Q: What does r²SCAN+rVV10 give for CsK₃MgBr₆ (R-3c)?
A: The net magnetization is 0.00 μ_B/atom.

Q: What does r²SCAN+rVV10 give for Eu3As2S8 (R-3c)?
A: The E_form is -1.24 eV atom⁻¹.

Task: estimate the DFT-r2SCAN result for Y2MgPdO6 (P21/c).
Answer: electron band mass 3.30 m₀

Task: estimate the DFT (LDA) result for Pd5AuBi (P4/mmm).
Answer: electronic DOS in a window of about ±0.2 eV centered on the Fermi energy 0.653 states/eV per atom

Task: estimate the DFT-PBEsol result for the Sb_Pb defect in inverse perovskite Ba₃PbO (site fraction 1/7).
Answer: energy of substitution -0.94 eV

Task: estimate the PET-OMat-S (machine-learned potential) result for Zn₃Pb₅Se₄Te₄ (Cm).
Answer: volume 36.1 Å³/atom

Task: estimate the DFT-r2SCAN result for TiV4W2 (P1).
Answer: absolute local spin moment on Ti including SOC 0.21 Bohr magnetons

Q: What does DFT-r2SCAN give for Zr3Ti3Ge2Si (P-62m)?
A: The bare conduction-electron plasma energy E_p is 2.42 eV, the smallest principal value of unscreened ħω_p is 1.82 eV, the lowest plasmon energy ħω_pl is 17.73 eV, the Q_LSP (−ε′/ε″) at 633 nm is 0.17, the solar absorptance at zero transmittance is 46 % and the fraction of daylight transmitted by a 10-nm-thick film is 30 %.

Task: estimate the DFT-r2SCAN result for Heusler ScCu₂Ga.
Answer: incompressibility 119 GPa

Task: estimate the DFT-HSE06 result for AgCdAlTe₃ (Cm) ((001)-plane biaxial strain: +1.6%).
Answer: electron band mass 0.13 m₀

Q: What does DD-RSH-CAM with spin-orbit coupling give for caesium nitrite (P3₁21)?
A: The calculated bandgap difference (lowest direct − fundamental, DD-RSH-CAM) is 0.15 eV.

Task: estimate the HISS+SOC result for Cd₂TiSe₂S₂ (Fmm2).
Answer: calculated minimum direct energy gap 3.000 eV

Q: What does DFT-r2SCAN give for Sm₄HoN₅ (I4)?
A: The electron effective mass for density of states calculations is 0.24 m₀, the conduction-band effective DOS at room temperature is 2.9e+18 cm⁻³, the ΔE to next CB is 1.29 eV, the m_h is 0.54 m₀, the m_dh* is 1.3 m₀ and the valence band effective density of states N_v at room temperature is 3.5e+19 cm⁻³.

Q: What does HSE06+SOC give for electrons in SiO2 (P6322)?
A: The Seebeck coefficient S at T = 600 K and doping concentration 1e+18 cm⁻³ is -510 μV/K, the Seebeck coefficient S at T = 600 K and doping concentration 1e+19 cm⁻³ is -314 μV/K and the Seebeck coefficient S at T = 600 K and doping concentration 1e+20 cm⁻³ is -136 μV/K.

Q: What does DFT (LDA) give for YCoBN (P4/nmm)?
A: The volume is 10.7 Å³/atom.

Q: What does r²SCAN+rVV10 give for HfSSe (P2₁/m)?
A: The lowest optical phonon frequency at Γ (imaginary shown as negative) is 59.17 cm-1.